DFT results

Formula	Symmetry	Theory	Result
In₉Au₄Sr₁₁	#65	DFT-r2SCAN	Sr 4d partial density of states at the Fermi level per eV per Sr atom 0.35; Au 5d partial density of states at the Fermi level per eV per Au atom 0.031; In 5s partial density of states at the Fermi level per eV per In atom 0.024; In 5p partial density of states at the Fermi level per eV per In atom 0.47
Mg2Pd5Au	I4/mmm	DFT-r2SCAN	Pd 4d partial density of states at the Fermi level per eV per Pd atom 0.93; Au 5d partial density of states at the Fermi level per eV per Au atom 0.23
Ga₂Nb₃TiN₂	#156	DFT-r2SCAN	Ti 3d partial density of states at the Fermi level per eV per Ti atom 0.84; Nb 4d partial density of states at the Fermi level per eV per Nb atom 0.52; Ga 4s partial density of states at the Fermi level per eV per Ga atom 0.015; Ga 4p partial density of states at the Fermi level per eV per Ga atom 0.064; N 2p partial density of states at the Fermi level per eV per N atom 0.062
Sc₄PS₂	#63	DFT-r2SCAN	Sc 3d partial density of states at the Fermi level per eV per Sc atom 0.92; P 3p partial density of states at the Fermi level per eV per P atom 0.036; S 3p partial density of states at the Fermi level per eV per S atom 0.064
Al₄Mn₂Sc	#139	DFT-r2SCAN	Sc 3d partial density of states at the Fermi level per eV per Sc atom 0.94; Mn 3d partial density of states at the Fermi level per eV per Mn atom 0.74; Al 3p partial density of states at the Fermi level per eV per Al atom 0.22
Cu₁₁Ba₄Te₈S₂	#6	DFT-r2SCAN	Ba 5d partial density of states at the Fermi level per eV per Ba atom 0.038; Cu 3d partial density of states at the Fermi level per eV per Cu atom 0.15; Te 5s partial density of states at the Fermi level per eV per Te atom 0.004; Te 5p partial density of states at the Fermi level per eV per Te atom 0.37; S 3p partial density of states at the Fermi level per eV per S atom 0.084
Mo₂W₃Ta₂	#166	DFT-r2SCAN	Ta 5d partial density of states at the Fermi level per eV per Ta atom 0.34; W 5d partial density of states at the Fermi level per eV per W atom 0.30; Mo 4d partial density of states at the Fermi level per eV per Mo atom 0.29
ordered Hf₁.₅Zr₁.₅Sn	#47	DFT-r2SCAN	Hf 5d partial density of states at the Fermi level per eV per Hf atom 0.75; Zr 4d partial density of states at the Fermi level per eV per Zr atom 1.05; Sn 5s partial density of states at the Fermi level per eV per Sn atom 0.016; Sn 5p partial density of states at the Fermi level per eV per Sn atom 0.29
InZnZr₄	#12	DFT-r2SCAN	Zr 4d partial density of states at the Fermi level per eV per Zr atom 0.80; Zn 3d partial density of states at the Fermi level per eV per Zn atom 0.013; In 5s partial density of states at the Fermi level per eV per In atom 0.025; In 5p partial density of states at the Fermi level per eV per In atom 0.45
La8AuGa2	C2/m	DFT-r2SCAN	La 5d partial density of states at the Fermi level per eV per La atom 0.85; La 4f partial density of states at the Fermi level per eV per La atom 0.11; Au 5d partial density of states at the Fermi level per eV per Au atom 0.085; Ga 4s partial density of states at the Fermi level per eV per Ga atom 0.027; Ga 4p partial density of states at the Fermi level per eV per Ga atom 0.30
Bi₄ScY₂La	#10	r2SCAN+rVV10	La 5d partial density of states at the Fermi level per eV per La atom 0.15; La 4f partial density of states at the Fermi level per eV per La atom 0.034; Y 4d partial density of states at the Fermi level per eV per Y atom 0.14; Sc 3d partial density of states at the Fermi level per eV per Sc atom 0.16; Bi 6s partial density of states at the Fermi level per eV per Bi atom 0.001; Bi 6p partial density of states at the Fermi level per eV per Bi atom 0.081
Al₆GaPdBa₂	#166	DFT-r2SCAN	Ba 5d partial density of states at the Fermi level per eV per Ba atom 0.34; Pd 4d partial density of states at the Fermi level per eV per Pd atom 0.084; Ga 4s partial density of states at the Fermi level per eV per Ga atom 0.048; Ga 4p partial density of states at the Fermi level per eV per Ga atom 0.16; Al 3p partial density of states at the Fermi level per eV per Al atom 0.21
Fe₄ZrHf₂Si₄	#71	DFT-r2SCAN	Hf 5d partial density of states at the Fermi level per eV per Hf atom 0.42; Zr 4d partial density of states at the Fermi level per eV per Zr atom 0.56; Fe 3d partial density of states at the Fermi level per eV per Fe atom 0.66; Si 3p partial density of states at the Fermi level per eV per Si atom 0.13
RhNi₈Y₃	#166	DFT-r2SCAN	Y 4d partial density of states at the Fermi level per eV per Y atom 0.41; Ni 3d partial density of states at the Fermi level per eV per Ni atom 0.69; Rh 4d partial density of states at the Fermi level per eV per Rh atom 0.44
FrHgF5	Imma	DFT-r2SCAN	Hg 5d partial density of states at the Fermi level per eV per Hg atom 0.82; F 2p partial density of states at the Fermi level per eV per F atom 0.40
OsSr₃O₆	#2	DFT-r2SCAN	Sr 4d partial density of states at the Fermi level per eV per Sr atom 0.042; Os 5d partial density of states at the Fermi level per eV per Os atom 0.93; O 2p partial density of states at the Fermi level per eV per O atom 0.15
GaAgAu₂	#14	DFT-r2SCAN	Au 5d partial density of states at the Fermi level per eV per Au atom 0.082; Ag 4d partial density of states at the Fermi level per eV per Ag atom 0.052; Ga 4s partial density of states at the Fermi level per eV per Ga atom 0.14; Ga 4p partial density of states at the Fermi level per eV per Ga atom 0.34
Ba2MgPd4Ge3	P-4m2	DFT-r2SCAN	Ba 5d partial density of states at the Fermi level per eV per Ba atom 0.62; Pd 4d partial density of states at the Fermi level per eV per Pd atom 0.30; Ge 4s partial density of states at the Fermi level per eV per Ge atom 0.039; Ge 4p partial density of states at the Fermi level per eV per Ge atom 0.85
AlPt₃Rh	#63	DFT-r2SCAN	Rh 4d partial density of states at the Fermi level per eV per Rh atom 1.40; Pt 5d partial density of states at the Fermi level per eV per Pt atom 0.74; Al 3p partial density of states at the Fermi level per eV per Al atom 0.098
PdTcZr₂	#225	DFT-r2SCAN	Zr 4d partial density of states at the Fermi level per eV per Zr atom 0.78; Tc 4d partial density of states at the Fermi level per eV per Tc atom 0.53; Pd 4d partial density of states at the Fermi level per eV per Pd atom 0.41
BiAg₂GeSe₄	#31	r2SCAN+rVV10	Ag 4d partial density of states at the Fermi level per eV per Ag atom 0.019; Bi 6s partial density of states at the Fermi level per eV per Bi atom 0.014; Bi 6p partial density of states at the Fermi level per eV per Bi atom 0.77; Ge 4s partial density of states at the Fermi level per eV per Ge atom 0.14; Ge 4p partial density of states at the Fermi level per eV per Ge atom 0.083; Se 4p partial density of states at the Fermi level per eV per Se atom 0.15
BaZn	Pm-3m	DFT-r2SCAN	Ba 5d partial density of states at the Fermi level per eV per Ba atom 0.91; Zn 3d partial density of states at the Fermi level per eV per Zn atom 0.005
BiLa₄SeS₂	#10	r2SCAN+rVV10	La 5d partial density of states at the Fermi level per eV per La atom 0.64; La 4f partial density of states at the Fermi level per eV per La atom 0.14; Bi 6s partial density of states at the Fermi level per eV per Bi atom 0.002; Bi 6p partial density of states at the Fermi level per eV per Bi atom 0.15; Se 4p partial density of states at the Fermi level per eV per Se atom 0.054; S 3p partial density of states at the Fermi level per eV per S atom 0.043
AuPd₂Ba	#166	DFT-r2SCAN	Ba 5d partial density of states at the Fermi level per eV per Ba atom 0.25; Pd 4d partial density of states at the Fermi level per eV per Pd atom 0.16; Au 5d partial density of states at the Fermi level per eV per Au atom 0.064